First-principles data

formula & space group & functional & remark & result \\
\hline
monoclinic Mg8V5O16 & No. 8 & r²SCAN+U & - & conventional cell volume (58 atoms) 588.1 Å³ \\
trigonal Zr30BeIn4CBi18 & No. 162 & r²SCAN & - & volume of the unit cell (54 atoms) 1222 Å³ \\
SrTiPt & P4/nmm & WC & - & volume of the unit cell 144.5 Å³; number of formula units Z 2 \\
rhombohedral MgCd5S6 & No. 146 & PBEsol & - & volume of the conventional unit cell (hexagonal axes, Z = 3) 876.0 Å³ \\
NbOF3 & C2 & r²SCAN+rVV10 & - & unit-cell volume (Z = 4) 266.4 Å³ \\
trigonal RbNi6In4 & No. 164 & r²SCAN+rVV10 & - & unit cell volume (22 atoms) 398.6 Å³ \\
Rh6Ni5 & P-1 & MACE-MPA-0 (machine-learned potential) & - & unit cell volume 142.3 Å³; number of atoms in the cell 11 \\
orthorhombic TiCo3Ni5 & No. 44 & r²SCAN & doubtful & unit cell volume (Z = 2) 199.1 Å³ \\
tetragonal TaNbTe8 & No. 89 & PBEsol & - & volume of the conventional unit cell 284.8 Å³; number of formula units Z 1 \\
pretulite (scandium(III) phosphate) & - & r²SCAN & - & cell volume V 251.3 Å³; number of formula units Z 4 \\
trigonal Ta2CN & No. 164 & LDA & - & volume of the unit cell (8 atoms) 87.40 Å³ \\
rhombohedral sodium metatantalate (NaTaO3) & No. 167 & r²SCAN & - & conventional cell volume (hexagonal axes, 30 atoms) 354.3 Å³; volume per atom 11.81 Å³ \\